DFT results

ZrCr4P2 in P42/mnm (double counting: fixed, kelvin: 600) was studied in PBEsol+DMFT at 600 K with a fixed double counting, where its magnetic-ion share of the DMFT DOS at the gap edge where that share is smaller (0 if gapless or if a wide band sets the gap) equals 0.0 %.
Within PBEsol+DMFT at 600 K with a fixed double counting, LaCo3Cu2 in P6/mmm (double counting: fixed, kelvin: 600) is found to have a magnetic-ion share of the DMFT DOS at the gap edge where that share is smaller (0 if gapless or if a wide band sets the gap) of 0.0 %.
orthorhombic DyMnC$_2$ in Amm2, no. 38 (double counting: fixed, kelvin: 600) was studied in PBEsol+DMFT at 600 K with a fixed double counting (remark: 4f levels left out), where its magnetic-ion share of the DMFT DOS at the gap edge where that share is smaller (0 if gapless or if a wide band sets the gap) equals 0.0 %.
Within PBEsol+DMFT at 600 K, rhombohedral MnBO$_3$ in R-3, no. 148 (double counting: following, kelvin: 600) is found to have a magnetic-ion share of the DMFT DOS at the gap edge where that share is smaller (0 if gapless or if a wide band sets the gap) of 29 %.
Within PBEsol+DMFT at 600 K with a fixed double counting, B2 MnNi (double counting: fixed, kelvin: 600) is found to have a magnetic-ion share of the DMFT DOS at the gap edge where that share is smaller (0 if gapless or if a wide band sets the gap) of 0.0 %.
rhombohedral Na$_2$YCo$_3$O$_8$ in R-3m, no. 166 (double counting: following, kelvin: 600) was studied in PBEsol+DMFT at 600 K, where its magnetic-ion share of the DMFT DOS at the gap edge where that share is smaller (0 if gapless or if a wide band sets the gap) equals 0.0 %.
rhombohedral Mn$_2$Ir$_4$ZnGa in R-3m, no. 166 (double counting: fixed, kelvin: 600) was studied in PBEsol+DMFT at 600 K with a fixed double counting, where its magnetic-ion share of the DMFT DOS at the gap edge where that share is smaller (0 if gapless or if a wide band sets the gap) equals 0.0 %.
Within PBEsol+DMFT at 600 K, Mg3Mn4O8 in R-3m (double counting: following, kelvin: 600) is found to have a magnetic-ion share of the DMFT DOS at the gap edge where that share is smaller (0 if gapless or if a wide band sets the gap) of 26 %.
Within PBEsol+DMFT at 600 K with a fixed double counting, hexagonal CoNi$_5$ in P-62m, no. 189 (double counting: fixed, kelvin: 600) is found to have a magnetic-ion share of the DMFT DOS at the gap edge where that share is smaller (0 if gapless or if a wide band sets the gap) of 0.0 %.
Within PBEsol+DMFT at 600 K with a fixed double counting, tetragonal BaNi$_2$S$_2$ in I4/mmm, no. 139 (double counting: fixed, kelvin: 600) is found to have a magnetic-ion share of the DMFT DOS at the gap edge where that share is smaller (0 if gapless or if a wide band sets the gap) of 0.0 %.
Within PBEsol+DMFT at 600 K with a fixed double counting, LaTh2FeSb6 in C2 (double counting: fixed, kelvin: 600) is found to have a magnetic-ion share of the DMFT DOS at the gap edge where that share is smaller (0 if gapless or if a wide band sets the gap) of 0.0 %.
Within PBEsol+DMFT at 600 K with a fixed double counting, cubic MnCoIrGe in F-43m, no. 216 (double counting: fixed, kelvin: 600) is found to have a magnetic-ion share of the DMFT DOS at the gap edge where that share is smaller (0 if gapless or if a wide band sets the gap) of 0.0 %.
orthorhombic Ti$_2$Mn$_2$H in Imma, no. 74 (double counting: fixed, kelvin: 600) was studied in PBEsol+DMFT at 600 K with a fixed double counting, where its magnetic-ion share of the DMFT DOS at the gap edge where that share is smaller (0 if gapless or if a wide band sets the gap) equals 0.0 %.
Within PBEsol+DMFT at 600 K with a fixed double counting, C14 Laves phase TiFe$_2$ in P6$_3$/mmc, no. 194 (double counting: fixed, kelvin: 600) is found to have a magnetic-ion share of the DMFT DOS at the gap edge where that share is smaller (0 if gapless or if a wide band sets the gap) of 0.0 %.
layered LiFeO$_2$ (double counting: following, kelvin: 600) was studied in PBEsol+DMFT at 600 K, where its magnetic-ion share of the DMFT DOS at the gap edge where that share is smaller (0 if gapless or if a wide band sets the gap) equals 42 %.
CsCoO2 in Pna21 (double counting: following, kelvin: 600) was studied in PBEsol+DMFT at 600 K, where its magnetic-ion share of the DMFT DOS at the gap edge where that share is smaller (0 if gapless or if a wide band sets the gap) equals 78 %.